DFT results

Calculations on Tm3Cu4Ge4 (space group Immm, #71) with r2SCAN yield a unit cell volume (Z = 2) of 371.1 Å³.
Calculations on Sn3HgPb2S6 (space group P-31m, #162) with HISS+SOC yield a unit cell volume (Z = 1) of 294.9 Å³.
Calculations on CuSe2O5 (space group C2/c, #15) with rev-vdW-DF2 (remark: not the ground state) yield a unit cell volume (32 atoms) of 442.0 Å³ and a volume per atom of 13.81 Å³.
Calculations on RuInF6 (space group R-3m, #166) with HISS (remark: not the ground state) yield a unit cell volume (hexagonal axes) of 412.4 Å³, a number of formula units Z of 3 and a volume per atom of 17.18 Å³.
Calculations on MoNb2AlC3 (space group Cm, #8) with r2SCAN yield a unit cell volume (14 atoms) of 163.5 Å³.
With rMS-RPBEl, we obtain for InAl5P4Sb2 (space group P3m1, #156) a unit cell volume (12 atoms) of 292.9 Å³ and a volume per atom of 24.41 Å³.
With r²SCAN+rVV10, we obtain for NH4Li(H2PO4)2 (space group P21/c, #14) a unit cell volume of 704.0 Å³ and a number of formula units Z of 4.
With HSEsol, we obtain for Rb2As3 (space group Fmmm, #69) a unit cell volume of 1388 Å³, a number of atoms in the cell of 40 and a volume per atom of 34.70 Å³.
With r2SCAN, we obtain for monoclinic CoGe (space group C2/m) a unit cell volume (Z = 8) of 207.2 Å³ and a volume per atom of 12.95 Å³.
With SevenNet-l3i5 (machine-learned potential), we obtain for NiAs-type MgSe (space group P63/mmc) a unit cell volume of 84.19 Å³ and a number of atoms in the cell of 4.
With vdW-DF-cx, we obtain for Rb2In2(Te4O10)(TeO3)2 (space group P-1, #2) a unit cell volume of 447.2 Å³ and a number of formula units Z of 1.
With LDA, we obtain for ZrGaSe (space group P4/nmm, #129) a unit cell volume (Z = 2) of 109.6 Å³.